First-principles data

C [Fd-3m], P on C's site next to S on C's site by DFT-r2SCAN → pair binding energy for (P$_{C}$-S$_{C}$)$^{••}$ from P$_{C}^{•}$ + S$_{C}^{•}$ (isolated defects minus complex) -1.85 eV, pair binding energy for (P$_{C}$-S$_{C}$)$^{•}$ from P$_{C}^{•}$ + S$_{C}^{×}$ (isolated defects minus complex) -0.33 eV, pair binding energy for (P$_{C}$-S$_{C}$)′ from P$_{C}^{×}$ + S$_{C}$′ (isolated defects minus complex) 1.58 eV
4H-silicon carbide, As–C defect pair (AsSi–CSi) by DFT-HSE06 → pair binding energy for Fermi energy at the valence band edge (isolated defects minus complex) 0.11 eV, pair binding energy for Fermi energy at mid-gap (isolated defects minus complex) 0.11 eV, pair binding energy for Fermi energy at the conduction band edge (isolated defects minus complex) 0.11 eV, pair binding energy for neutral defects (isolated defects minus complex) 0.11 eV
zinc-blende gallium(III) phosphide [F-43m], N–Si defect pair (NP–SiGa) by DFT-HSE06 → pair binding energy for Fermi energy at the valence band edge (isolated defects minus complex) -0.07 eV, pair binding energy for Fermi energy at mid-gap (isolated defects minus complex) -0.07 eV, pair binding energy for Fermi energy at the conduction band edge (isolated defects minus complex) 0.80 eV, pair binding energy for neutral defects (isolated defects minus complex) 0.40 eV
c-indium(III) oxide, Ga–W defect pair (GaIn–WIn) by DFT-HSE06 → pair binding energy for Fermi level at the host's own trapped hole's level (isolated defects minus complex) 0.09 eV, pair binding energy for Fermi energy at mid-gap (isolated defects minus complex) 0.21 eV, pair binding energy for Fermi energy at the conduction band edge (isolated defects minus complex) 0.21 eV, pair binding energy for neutral defects (isolated defects minus complex) 0.21 eV
cuprite (copper(I) oxide), Mg–Mg defect pair (MgCu–MgCu) by DFT-HSE06 (remark: the host may rearrange around Mg_Cu–Mg_Cu(0)) → pair binding energy for Fermi energy at mid-gap (isolated defects minus complex) 0.76 eV, pair binding energy for neutral defects (isolated defects minus complex) 1.86 eV
hexagonal lanthana, Al–O defect pair (Al$_{La}$–O$_{i}$) by DFT-r2SCAN (remark: the host may rearrange around Al_La–O_i(+2); the host may rearrange around O_i(+2)) → pair binding energy for (Al$_{La}$-O$_{i}$)$^{••}$ from Al$_{La}^{×}$ + O$_{i}^{••}$ (isolated defects minus complex) 0.60 eV
diamond cubic Si [Fd-3m], Bi on Si's site next to In on Si's site by DFT-r2SCAN → pair binding energy for (Bi$_{Si}$-In$_{Si}$)$^{×}$ from Bi$_{Si}^{•}$ + In$_{Si}$′ (isolated defects minus complex) 0.60 eV
argutite (germania), F–H defect pair (F$_{O}$–H$_{i}$) by DFT-HSE06 → pair binding energy for Fermi energy at the valence band edge (isolated defects minus complex) -0.29 eV, pair binding energy for Fermi energy at mid-gap (isolated defects minus complex) -0.29 eV, pair binding energy for Fermi energy at the conduction band edge (isolated defects minus complex) -0.29 eV, pair binding energy for neutral defects (isolated defects minus complex) -0.29 eV
wurtzite aluminum nitride, Li–vacancy defect pair (LiAl–VN) by PBE0 → pair binding energy for (Li$_{Al}$-Vac$_{N}$)$^{••}$ from Li$_{Al}^{×}$ + Vac$_{N}^{••}$ (isolated defects minus complex) 2.74 eV, pair binding energy for (Li$_{Al}$-Vac$_{N}$)$^{•}$ from Li$_{Al}^{×}$ + Vac$_{N}^{•}$ (isolated defects minus complex) 3.35 eV, pair binding energy for (Li$_{Al}$-Vac$_{N}$)$^{×}$ from Li$_{Al}$′ + Vac$_{N}^{•}$ (isolated defects minus complex) 2.51 eV, pair binding energy for (Li$_{Al}$-Vac$_{N}$)′ from Li$_{Al}$′′ + Vac$_{N}^{•}$ (isolated defects minus complex) 2.25 eV, pair binding energy for (Li$_{Al}$-Vac$_{N}$)′′ from Li$_{Al}$′′ + Vac$_{N}^{×}$ (isolated defects minus complex) 1.02 eV
o-hafnia [Pca2$_{1}$], F–Sr defect pair (FO–SrHf) by DFT-HSE06 → pair binding energy for Fermi energy at mid-gap (isolated defects minus complex) 0.85 eV, pair binding energy for neutral defects (isolated defects minus complex) 4.94 eV
wurtzite GaN [P63mc], Cd on Ga's site next to interstitial F by DFT-HSE06 (remark: Cd_Ga–F_i can rearrange into a lower defect; F_i can rearrange into a lower defect) → pair binding energy for (Cd$_{Ga}$-F$_{i}$)$^{×}$ from Cd$_{Ga}$′ + F$_{i}^{•}$ (isolated defects minus complex) 0.53 eV, pair binding energy for (Cd$_{Ga}$-F$_{i}$)′ from Cd$_{Ga}$′ + F$_{i}^{×}$ (isolated defects minus complex) 0.36 eV, pair binding energy for (Cd$_{Ga}$-F$_{i}$)′′ from Cd$_{Ga}$′ + F$_{i}$′ (isolated defects minus complex) -0.17 eV
diamond-cubic germanium [Fd-3m], C–S defect pair (CGe–SGe) by DFT-HSE06 → pair binding energy for Fermi energy at the valence band edge (isolated defects minus complex) 0.28 eV, pair binding energy for Fermi energy at mid-gap (isolated defects minus complex) 0.68 eV, pair binding energy for Fermi energy at the conduction band edge (isolated defects minus complex) 0.76 eV, pair binding energy for neutral defects (isolated defects minus complex) 0.76 eV
BN [F-43m], Mg on B's site next to a vacancy of N by PBE0 (remark: v_N can rearrange into a lower defect) → pair binding energy for (Mg$_{B}$-Vac$_{N}$)$^{••}$ from Mg$_{B}^{×}$ + Vac$_{N}^{••}$ (isolated defects minus complex) 3.77 eV, pair binding energy for (Mg$_{B}$-Vac$_{N}$)$^{•}$ from Mg$_{B}$′ + Vac$_{N}^{••}$ (isolated defects minus complex) 3.72 eV, pair binding energy for (Mg$_{B}$-Vac$_{N}$)$^{×}$ from Mg$_{B}$′ + Vac$_{N}^{•}$ (isolated defects minus complex) 3.30 eV, pair binding energy for (Mg$_{B}$-Vac$_{N}$)′ from Mg$_{B}$′ + Vac$_{N}^{×}$ (isolated defects minus complex) 3.36 eV, pair binding energy for (Mg$_{B}$-Vac$_{N}$)′′ from Mg$_{B}$′ + Vac$_{N}$′ (isolated defects minus complex) 2.37 eV
wurtzite zinc(II) oxide, Sn–Sn defect pair (SnZn–SnZn) by DFT-HSE06 (remark: Sn_Zn–Sn_Zn(+4) may not be converged) → pair binding energy for Fermi energy at the valence band edge (isolated defects minus complex) -1.47 eV, pair binding energy for Fermi energy at mid-gap (isolated defects minus complex) -1.47 eV
α-Al2O3 [R-3c], La on Al's site next to Mg on Al's site by PBE0 (remark: the host may rearrange around La_Al–Mg_Al(+1)) → pair binding energy for (La$_{Al}$-Mg$_{Al}$)$^{•}$ from La$_{Al}^{•}$ + Mg$_{Al}^{×}$ (isolated defects minus complex) 0.76 eV
β-Ga2O3 [C2/m], F on O's site next to Zr on Ga's site by DFT-HSE06 → pair binding energy for Fermi level at the host's own trapped hole's level (isolated defects minus complex) -0.60 eV, pair binding energy for Fermi energy at mid-gap (isolated defects minus complex) -0.60 eV, pair binding energy for Fermi energy at the conduction band edge (isolated defects minus complex) -0.60 eV, pair binding energy for neutral defects (isolated defects minus complex) -0.60 eV
m-zirconium dioxide, F–H defect pair (F$_{i}$–H$_{i}$) by DFT-HSE06 (remark: F_i–H_i can rearrange into a lower defect; F_i can rearrange into a lower defect) → pair binding energy for (F$_{i}$-H$_{i}$)$^{×}$ from F$_{i}$′ + H$_{i}^{•}$ (isolated defects minus complex) 0.65 eV, pair binding energy for (F$_{i}$-H$_{i}$)′′ from F$_{i}$′ + H$_{i}$′ (isolated defects minus complex) -0.07 eV
ordered Hf$_{0.5}$Zr$_{0.5}$O$_{2}$ [Pc], La–Mg defect pair (LaZr–MgHf), ordered alloy structure by DFT-HSE06 (remark: the host may rearrange around La_Zr–Mg_Hf(0); the host may rearrange around Mg_Hf(+1); a lower state of Mg_Hf(+1) may be missing) → pair binding energy for (La$_{Zr}$-Mg$_{Hf}$)$^{×}$ from La$_{Zr}$′ + Mg$_{Hf}^{•}$ (isolated defects minus complex) 1.32 eV
α-quartz SiO2 [P3221], B on Si's site next to F on O's site by DFT-HSE06 (remark: the host may rearrange around F_O(0)) → pair binding energy for neutral defects (isolated defects minus complex) 6.77 eV
MgO [Fm-3m], F on O's site next to Na on Mg's site by DFT-HSE06 → pair binding energy for (F$_{O}$-Na$_{Mg}$)$^{×}$ from F$_{O}^{•}$ + Na$_{Mg}$′ (isolated defects minus complex) 0.78 eV
hafnium orthosilicate (HfSiO$_{4}$) [I4$_{1}$/amd], Al–Al defect pair (AlSi–AlSi) by PBE0 (remark: the host may rearrange around Al_Si–Al_Si(+2)) → pair binding energy for (Al$_{Si}$-Al$_{Si}$)$^{••}$ from Al$_{Si}^{•}$ + Al$_{Si}^{•}$ (isolated defects minus complex) 0.90 eV
rutile titania [P4$_{2}$/mnm], vacancy–H defect pair (Vac$_{Ti}$–H$_{i}$) by DFT-HSE06 (remark: sensitive to the host's soft mode) → pair binding energy for Fermi energy at mid-gap (isolated defects minus complex) 0.59 eV, pair binding energy for Fermi level at the host's own trapped electron's level (isolated defects minus complex) 0.47 eV
cubic gallium(III) arsenide, Be–Sn defect pair (BeGa–SnGa) by DFT-HSE06 → pair binding energy for (Be$_{Ga}$-Sn$_{Ga}$)$^{×}$ from Be$_{Ga}$′ + Sn$_{Ga}^{•}$ (isolated defects minus complex) 0.31 eV
cubic yttria [Ia-3], Zr–vacancy defect pair (ZrY–VO) by PBE0 → pair binding energy for (Zr$_{Y}$-Vac$_{O}$)$^{•••}$ from Zr$_{Y}^{•}$ + Vac$_{O}^{••}$ (isolated defects minus complex) -0.47 eV, pair binding energy for (Zr$_{Y}$-Vac$_{O}$)$^{••}$ from Zr$_{Y}^{•}$ + Vac$_{O}^{•}$ (isolated defects minus complex) -0.28 eV, pair binding energy for (Zr$_{Y}$-Vac$_{O}$)$^{•}$ from Zr$_{Y}^{•}$ + Vac$_{O}^{×}$ (isolated defects minus complex) 0.15 eV, pair binding energy for (Zr$_{Y}$-Vac$_{O}$)$^{×}$ from Zr$_{Y}^{×}$ + Vac$_{O}^{×}$ (isolated defects minus complex) 0.32 eV, pair binding energy for (Zr$_{Y}$-Vac$_{O}$)′ from Zr$_{Y}$′ + Vac$_{O}^{×}$ (isolated defects minus complex) 0.35 eV, pair binding energy for (Zr$_{Y}$-Vac$_{O}$)′′ from Zr$_{Y}$′ + Vac$_{O}$′ (isolated defects minus complex) 0.16 eV
zinc-blende Si$_{0.5}$Ge$_{0.5}$, P–vacancy defect pair (PSi–VSi), ordered alloy structure by DFT-HSE06 (remark: P_Si–v_Si(+1) can rearrange into a lower defect; P_Si–v_Si can rearrange into a lower defect; P_Si(+1) can rearrange into a lower defect) → pair binding energy for Fermi energy at the valence band edge (isolated defects minus complex) 0.00 eV